Computed values

1. triclinic C4H20Cl6Ir2O6 in P-1: SevenNet-0+D3(BJ) (machine-learned potential) cell volume V (Z = 1) 420.2 Å³, volume per atom 11.06 Å³
2. cubic aluminium nitride in F-43m: CHGNet 0.3.0 (machine-learned potential) cell volume V (8 atoms) 85.14 Å³
3. monoclinic S6Sc2TeTl2 in C2/m: r2SCAN+rVV10 cell volume V 554.0 Å³, number of atoms in the cell 22
4. tetragonal Fe3GaNi4 in I4/mmm: r2SCAN cell volume V (16 atoms) 182.7 Å³
5. hexagonal dicobalt germanide in P63/mmc: r2SCAN cell volume V (Z = 2) 67.01 Å³
6. orthorhombic MoO9W2 in Cmmm: SevenNet-0 (machine-learned potential) cell volume V (24 atoms) 375.9 Å³, volume per atom 15.66 Å³
7. tetragonal AuSnSr in P4/nmm: HSE06 cell volume V (6 atoms) 171.3 Å³
8. rhombohedral MnS2Zn in R3m: r2SCAN cell volume V (hexagonal axes) 245.9 Å³, number of atoms in the cell 12
9. orthorhombic Nb2ReSe8W in Pmm2: r2SCAN+rVV10 cell volume V 254.0 Å³, number of formula units Z 1, volume per atom 21.17 Å³
10. orthorhombic Au2IRb3 in Immm: MACE-MPA-0 (machine-learned potential) cell volume V (Z = 2) 549.2 Å³, volume per atom 45.77 Å³
11. orthorhombic Cl6ErNa3 in Pca21: r2SCAN+rVV10 cell volume V (Z = 8) 1982 Å³
12. monoclinic Mo13O33 in C2: HSE06 cell volume V (Z = 2) 1200 Å³
13. monoclinic niobium triselenide in P21/m: optB86b-vdW cell volume V (8 atoms) 170.6 Å³
14. rhombohedral NScTi2 in R3m: r2SCAN cell volume V (hexagonal axes) 181.8 Å³, number of formula units Z 3, volume per atom 15.15 Å³
15. Heusler CuRh2Sn: r2SCAN cell volume V (16 atoms) 233.0 Å³
16. tetragonal Al3Cu2Ni in P4/mmm: r2SCAN+rVV10 cell volume V (Z = 1) 74.35 Å³
17. Ba3MgO in Pm-3m: LDA cell volume V (Z = 1) 160.7 Å³
18. triclinic Co7Cs16Li16O32S in P1: r2SCAN+U cell volume V 1198 Å³, number of atoms in the cell 72
19. hexagonal Ag2FNO3 in P-6m2: r2SCAN cell volume V 99.82 Å³, number of formula units Z 1
20. GdNiIr4 in Cmmm: r2SCAN cell volume V 394.6 Å³, number of formula units Z 4, volume per atom 16.44 Å³
21. KLi3AgNBr2 in R3m: r2SCAN cell volume V (hexagonal axes, 24 atoms) 481.9 Å³, volume per atom 20.08 Å³
22. tetragonal CuGe4Se3Te2 in I4mm: PBEsol cell volume V 442.8 Å³, number of atoms in the cell 20
23. rock-salt SnTe in Fm-3m: HSEsol cell volume V (Z = 4) 248.2 Å³
24. Sr3CoNbN4 in Pnna: r2SCAN cell volume V (Z = 4) 596.2 Å³
25. monoclinic Pb2Se3TeZn2 in C2: HSE06 cell volume V 506.5 Å³, number of atoms in the cell 16, volume per atom 31.66 Å³
26. MgHf2Ga2 in P4/mbm: PBE cell volume V (Z = 2) 190.2 Å³
27. monoclinic HfNbO4 in P21/c: r2SCAN cell volume V (12 atoms) 146.6 Å³
28. tetragonal Co8Mg3Pd in P-4m2: SevenNet-l3i5 (machine-learned potential) cell volume V (Z = 1) 160.1 Å³
29. PbSi3Ge4 in P3m1: SevenNet-0 (machine-learned potential) (remark: doubtful: it relaxed to a cell whose proportions differ from the given one's by over 8%) cell volume V (8 atoms) 195.5 Å³
30. triclinic INa2O7V in P-1: r2SCAN+U cell volume V (22 atoms) 297.9 Å³
31. orthorhombic Ge2MoSi2W in Amm2: r2SCAN cell volume V 341.5 Å³, number of atoms in the cell 24
32. Cs3V2Br7 in Cmmm: r2SCAN+U cell volume V (24 atoms) 853.4 Å³